HSE06 hybrid DFT predicts that BeZn₄S₅ (space group R3m) has a computed E_gap of 3.63 eV.
r2SCAN meta-GGA predicts that Ca3C3Cl2 (space group Cmcm) has a mass density of 2.55 g cm⁻³, an E_hull (compound itself excluded from the hull) of -48 meV per atom and a cohesion energy of 5.21 eV per atom.
LAK predicts that neutral Ga_{P} (site 6 of 6) in Ga₂Al₂P₃As (space group P1) (32-atom supercell) (remark: doubtful: the moment doesn't fit the electron count, so bands are partly filled on this k-mesh) has a total spin magnetic moment of the cell of 1.333 μB and a max. atomic spin moment ms of 0.242 μB.
r2SCAN meta-GGA gives Zr3RuIr2 (space group Cmmm) a N(EF) with SOC of 0.67 per eV per atom and a SOC-corrected cohesive energy of 6.74 eV per atom.